DFT results

Zn3Zr2TiN6 [No. 33] by r2SCANh => magnetic moment 0.00 μB per formula unit
MnSn2Br6 [C2/m] by r2SCAN+U+rVV10 => net magnetic moment 0.00 μB/formula unit
RhTi4S8 [No. 12] by r²SCAN => total spin moment 0.49 μB per formula unit
cubic spinel MgV2O4 by LDA+SOC (remark: not the ground state) => net moment per formula unit 3.17 μB
CuGeAsTe [P21/c] by r²SCAN => total magnetic moment per formula unit 0.00 μB
In2Te2Se [No. 44] by r2SCAN+rVV10 => magnetic moment 0.00 μB per formula unit
(Br2)(Cl2)(ICl3) [P1] by HSE06+D3 => magnetic moment 0.00 μB per formula unit
Sr2InTaO6 [No. 87] by HSE => total magnetic moment 0.00 μB per formula unit
EuBi2 [No. 141] by r2SCAN+rVV10 => total spin moment 0.00 μB per formula unit
TlPaO3 [Pm-3m] by r²SCAN => magnetic moment 0.00 μB/formula unit
Ti2VS4Te2 [No. 12] by HSE06+D3(BJ) (remark: another spin order may be lower) => net magnetic moment 1.81 μB per formula unit
Co6ZnGaGe4 [No. 191] by HSE (remark: doubtful: the cells may be in different spin or electronic states, so their differences needn't come from the stated change; another spin order may be lower) => magnetic moment 3.36 μB/formula unit
Ca3Fe2O6 [I4/mmm] by PBE+U => net moment per formula unit 0.00 μB
Rb6NiO4 [No. 186] by PBE+U (remark: another spin order may be lower) => total spin moment 2.00 μB/formula unit
PbGe3S4 [Pm] by r²SCAN => total magnetic moment 0.00 μB per formula unit
MnNi2S6 [C2/m] by rVV10 (remark: other calculations of this phase find no net moment) => magnetic moment per formula unit 2.85 μB
Co2PtNi [No. 47] by GGA-PBE (remark: another spin order may be lower) => magnetic moment per formula unit 4.54 μB
ZnSc8Ti9N18 [No. 162] by r²SCAN => magnetic moment 0.00 μB/formula unit
WAsSe [No. 166] by r²SCAN => total magnetic moment 0.00 μB per formula unit
NdReB2O8 [No. 2] by r2SCAN+rVV10 (remark: 4f moments left out) => net magnetic moment 0.00 μB per formula unit
CrB-type VB [Cmcm] by GGA-PBEsol => total magnetic moment 0.00 μB per formula unit
FeNiSb [No. 189] by HSE (remark: not the ground state) => total spin moment 3.01 μB/formula unit
CsLa3In2Se6 [No. 2] by r²SCAN => total spin moment 0.00 μB per formula unit
FePtNi2 [No. 187] by GGA-PBE (remark: another spin order may be lower) => net magnetic moment per f.u. 4.29 μB